PBE gives Sc2AsPO8 [I-4m2] a cell volume V of 273.0 Å³, a number of atoms in the cell of 24 and a volume per atom of 11.37 Å³.